DFT results

* Tm6ReO12 (R-3): r²SCAN (remark: without LO-TO splitting) highest-frequency Γ mode without LO–TO splitting 783 cm-1
* K4MgBr6 (R-3c): r2SCAN+rVV10 rms displacement of K along c at 298 K 0.161 Å, root-mean-square displacement of potassium perpendicular to the c axis at 298 K 0.173 Å, rms displacement of Mg along c at 298 K 0.126 Å, root-mean-square displacement of magnesium perpendicular to the c axis at 298 K 0.132 Å, rms displacement of Br along c at 298 K 0.145 Å, root-mean-square displacement of bromine perpendicular to the c axis at 298 K 0.149 Å
* LaBi2O4At (P4/mmm): r2SCAN shifted to the HSE06 gap + spin-orbit coupling n(E ⊥ c) at 589 nm 2.72, refractive index n in the crystallographic c direction at λ = 589 nm 2.76
* VNiSi3 (P2/m): HSE (remark: doubtful: the cell isn't fully relaxed) total magnetic moment per atom 0.42 μB per atom
* LiBaN (P4_2/mmc): r2SCAN+rVV10 total magnetic moment per atom 0.00 μB per atom
* Mo12PtGe3 (Pmmm): r²SCAN DOS at E_F 0.45 per eV per atom
* Sr2Rh3Ge (R-3m): r²SCAN interband ε_2 at 3 eV 8.5, interband ε_2 at 5 eV 6.5
* AgCN (R3m), +0.5% (11-20) biaxial strain: evGW0@r2SCAN theoretical minimum direct band gap 6.596 eV
* glassy Si21.3Ca11.5B6Y3.8O35.1N22.4: r2SCAN+rVV10 (remark: a learned potential made the glass) high-frequency dielectric constant 3.23, static relative permittivity 9.83
* gold(111)/RbErO2(0001): r2SCAN+rVV10 shortest interatomic distance across the interface 3.41 Å, potential step due to the interface dipole 3.74 eV
* TiTa3V8 (P3m1): r²SCAN plasma frequency ω_p 2.36 eV, root-mean-square Fermi velocity 1.59 ×10⁵ m/s, bulk resistivity × electron mean free path 15.4 ×10⁻¹⁶ Ω m², ħω_p,min 2.15 eV, highest plasma frequency ω_p in any direction 2.46 eV, ρ_0λ along the best axis 13.9 ×10⁻¹⁶ Ω m²
* La3Pt2Zn2Si4 (Immm): r²SCAN NN Pt–Si separation 2.41 Å, NN Zn–Si separation 2.57 Å, NN La–Pt separation 3.19 Å, NN La–Si separation 3.22 Å